When zinc-blende InSb (F4̄3m, no. 216) is calculated with PET-MAD-S 1.6+D3(BJ) (machine-learned potential), the unit-cell volume (8 atoms) is 275.4 Å³.
We ran HSE on the thallium platinum fluoride Tl₂PtF₆ (P3̄m1, no. 164) and found that its volume of the conventional unit cell (9 atoms) is 158.5 Å³.
We ran GGA-PBEsol on the gold mercury lead arsenide AuHgPbAs₂ (Cm, no. 8) and found that its cell volume V is 472.5 Å³ and its number of formula units Z is 4.
When Sc6Ge7Br (Pmmn) is calculated with r2SCAN+rVV10, the unit cell volume is 558.6 Å³ and the number of atoms in the cell is 28.
We ran PET-OMAD-S (machine-learned potential) on In₂Cu intermetallic (I4/mmm, no. 139) and found that its volume of the unit cell is 118.5 Å³ and its number of formula units Z is 2.
When W₄Mo₃ intermetallic (R3m, no. 160) is calculated with SOGGA11, the cell volume (hexagonal axes) is 333.8 Å³ and the number of formula units Z is 3.
When NbMnNi2Sb2 (P-4m2) is calculated with r2SCAN+rVV10, the cell volume is 104.8 Å³, the number of formula units Z is 1 and the volume per atom is 17.47 Å³.
When the tungsten titanium carbide WTiC₂ (P4̄m2, no. 115) is calculated with SCAN, the unit cell volume is 51.32 Å³ and the number of atoms in the cell is 4.